Computed values

SnGeSe2 (Fd-3m)
functional: PET-OMAD-S (machine-learned potential)
volume of the unit cell: 1522 Å³
number of formula units Z: 16
volume per atom: 23.78 Å³